DFT results

CdCl2-type manganese dichloride by r²SCAN => spin moment of Mn 4.45 μB
manganese metagermanate (MnGeO3) (Pbca) by GGA-PBEsol => spin moment of Mn 3.98 μB [observed: ordered moment = 4.37 μB (orthorhombic, for Mn, 1.1 K, Mn I site)]